DFT results

compound; space group; functional; result
TiNi5Ga2; I4/mmm; r²SCAN; "unit cell volume (16 atoms) 186.7 Å³; volume per atom 11.67 Å³"
PdGeI6; R3; rev-vdW-DF2; unit cell volume (hexagonal axes, Z = 3) 829.2 Å³
InAuO2; P6_3/mmc; r²SCAN; "unit cell volume (8 atoms) 118.0 Å³; volume per atom 14.75 Å³"
Ba2CdSe2F2; P-4m2; WC; unit cell volume (7 atoms) 170.8 Å³
In2CuAgSe4; Fmm2; PET-OMat-S (machine-learned potential); "unit cell volume 866.1 Å³; number of atoms in the cell 32"
AgNi2Cl6; P-31m; r²SCAN+U; "unit cell volume (9 atoms) 185.0 Å³; volume per atom 20.56 Å³"
KLu(C2O4)2·4H2O; I4_1/a; r²SCAN+rVV10; unit cell volume (104 atoms) 1098 Å³
Th(CN2)2; P4/mmm; r²SCAN; "unit cell volume 94.01 Å³; number of atoms in the cell 7"